With r²SCAN+rVV10, we obtain for CdZnTe2 (Cm) an effective hole mass parallel to b of 0.43 m₀, a hole eff. mass (23° from c) of 0.90 m₀ and a hole effective mass at 23° from the normal to the bc plane of 1.1 m₀.
Calculations on MnGa2SeS3 (P1) with r²SCAN yield a hole eff. mass (16° from c) of 1.0 m₀, a hole effective mass at 24° from [011] of 2.5 m₀ and a hole effective mass at 8° from the normal to the bc plane of 9.1 m₀.
With r²SCAN, we obtain for LiPbScO4 (No. 74) a c-axis hole effective mass of 2.0 m₀, a m*h,a of 4.1 m₀ and an effective hole mass parallel to b of 4.6 m₀.
Calculations on GdMgFe2O6 (No. 1) with r²SCAN+U yield a hole effective mass at 9° from [110] of 0.86 m₀ and a hole effective mass at 13° from [1−10] of 1.0 m₀.
With r²SCAN+rVV10, we obtain for Fr3KH4 (No. 65) a m*h,a of 0.56 m₀, a c-axis hole effective mass of 0.56 m₀ and an effective hole mass parallel to b of 1.3 m₀.
With r²SCAN+U, we obtain for Na2MoF5 (No. 15) a c-axis hole effective mass of 7.1 m₀ and an effective hole mass parallel to b of 45 m₀.
Calculations on C16H20N4O4 (No. 2) with r²SCAN+rVV10 yield a hole effective mass at 17° from [1−10] of 2.7 m₀, a hole effective mass at 21° from [11−1] of 5.0 m₀ and a hole mass 17° off the ab-plane normal of 14 m₀.
With r²SCAN+U+rVV10, we obtain for TlMnNpBr6 (No. 163) a hole effective mass in the ab plane of 20 m₀.
With r²SCAN+U, we obtain for SrCa3V4O12 (Pm) a hole effective mass along [101] of 3.4 m₀, an effective hole mass parallel to b of 6.5 m₀ and a hole effective mass along [10−1] of 7.2 m₀.